DFT results

We ran HSEsol on triclinic ZnAlGaSeTe₃ in P1 and found that its volume of the unit cell is 197.3 Å³ and its number of atoms in the cell is 7.
When cubic Mg₆HfO₈ in Fm3̄m is calculated with r2SCAN, the volume of the unit cell (Z = 4) is 628.2 Å³.